Simulation summary

[r2SCAN+SOC] F4HgLiTl (P21/m, #11): spin-orbit-induced spin splitting in the valence band = 0.00 meV, valence-band spin-splitting constant = 0.00 eV Å, CB spin splitting = 0.00 meV, conduction-band spin-splitting coefficient α = 0.00 eV Å
[r2SCAN+U] EuNiAmSbO6 (F-43m): Eu spin moment magnitude (with SOC) = 6.57 μ_B, Ni spin moment magnitude (with SOC) = 1.69 μ_B, Am spin moment magnitude (with SOC) = 5.92 μ_B, total spin magnetic moment with spin-orbit coupling = 10.82 μB per formula unit
[r2SCAN with HSE06 band edges] ScZn on GaN(000-1) (remark: this method failed its lab check): n-type barrier height = 0.24 eV, p-type barrier height = 2.91 eV
[HSE06+SOC] Ag3N5O6 (Cmc21, #36), p-type conduction: thermopower at 900 K for a doping level of 1e+18 cm⁻³ = 782 μV K⁻¹, thermopower at 900 K for a doping level of 1e+19 cm⁻³ = 584 μV K⁻¹, thermopower at 900 K for a doping level of 1e+20 cm⁻³ = 386 μV K⁻¹, thermopower at 900 K for a doping level of 1e+21 cm⁻³ = 188 μV K⁻¹
[r2SCAN+U on a learned potential's paths] barium nickel fluoride (BaNiF4) (Cmc21, #36), vacancy-mediated Ba self-diffusion, ion charge: 2, path: the easiest: migration barrier Em = 1.65 eV
[DFT-r2SCAN] CGaTi3 (Cmmm, #65): carbon 2p occupation number per atom = 3.4, barycentre of the filled part of the C 2p band referenced to the Fermi energy = -3.83 eV
[DFT-r2SCAN] γ-calcium orthogermanate, (100)-oriented surface, outermost layer Ca, subsurface 2 O: change in distance of the outermost Ca atoms from the slab midplane on relaxation = -0.31 Å
[r2SCAN+rVV10 with HSE06 band edges] Hf (0001) coating on La2O3 (0001) (A-type sesquioxide structure): n-type barrier height = 1.00 eV
[r2SCAN+rVV10] P2Ru2Se (Pnma, #62): mass per unit volume = 7.44 g/cc, E_hull (compound itself excluded from the hull) = 151 meV atom⁻¹, crystal binding energy relative to isolated atoms = 5.17 eV/atom, density of states at the Fermi energy = 0.17 per eV per atom
[r2SCAN+U+rVV10] Br8Co2PdRb (P-1, #2): electron DOS mass mde = 5.2 m₀, effective density of states in the conduction band at 300 K = 3e+20 cm^-3, E(next same-spin CB) − E(lowest CB) = 1.93 eV, separation between the spin-up and spin-down conduction band minima = 0.23 eV, effective mass (holes) = 2.0 m₀, m*_DOS,h = 1.4 m₀
[DFT-HSE06] HgLaPb (P63mc, #186): single-crystal elastic constant C33 = 69.44 GPa, single-crystal elastic constant C44 = 31.06 GPa, νH = 0.333, aggregate compressional wave velocity VP = 2.711 km s⁻¹, transverse sound velocity vt of the polycrystalline aggregate = 1.355 km s⁻¹, ΘD (elastic) = 147.4 K
[r2SCAN+SOC] CCrFe2Sn (P4/mmm, #123), -2% equibiaxial strain in (001): magnetic moment = 0.90 Bohr magnetons per atom